First-principles data

Compound, Symmetry, Theory, Result
B2O6SrU, R-3, r²SCAN+U, B–O nearest-neighbor distance 1.38 Å; U–O nearest-neighbor distance 2.27 Å; Sr–O nearest-neighbor distance 2.55 Å
F6InNb, R-3m, DFT (r2SCAN), Nb–F nearest-neighbor distance 1.91 Å; In–F nearest-neighbor distance 2.91 Å
Nb6Ni16Si7 G phase, -, DFT (r2SCAN), Ni–Si nearest-neighbor distance 2.26 Å; Nb–Ni nearest-neighbor distance 2.69 Å
Rb7TeCl5, Cmcm, r²SCAN+rVV10, Rb–Cl nearest-neighbor distance 3.17 Å; Rb–Te nearest-neighbor distance 3.49 Å
MgTi5In2, Amm2, DFT (r2SCAN), shortest Ti–Ti bond length 2.76 Å; Mg–In nearest-neighbor distance 2.92 Å; Ti–In nearest-neighbor distance 2.94 Å
Cl2CrO2, P21, r²SCAN+rVV10, Cr–O nearest-neighbor distance 1.56 Å; Cr–Cl nearest-neighbor distance 2.10 Å
Mn2Y2Zn15, R-3m, DFT (r2SCAN), shortest Mn–Mn bond length 2.53 Å; shortest Zn–Zn bond length 2.55 Å; Y–Zn nearest-neighbor distance 3.15 Å
In2SnSe4, P-42m, r²SCAN+rVV10, In–Se nearest-neighbor distance 2.61 Å; Sn–Se nearest-neighbor distance 2.88 Å
CdReF6, R-3, DFT (r2SCAN), Re–F nearest-neighbor distance 1.96 Å; Cd–F nearest-neighbor distance 2.23 Å
LiBa2N, P42/nmc, r²SCAN+rVV10, Li–N nearest-neighbor distance 2.01 Å; Ba–N nearest-neighbor distance 2.70 Å
TiTaMoMn, P4mm, DFT (r2SCAN), Ti–Mo nearest-neighbor distance 2.71 Å; Ta–Mo nearest-neighbor distance 2.73 Å; Ta–Mn nearest-neighbor distance 2.75 Å
Ba8Pd3Au2, Cmmm, DFT (r2SCAN), Ba–Pd nearest-neighbor distance 3.31 Å; Ba–Au nearest-neighbor distance 3.39 Å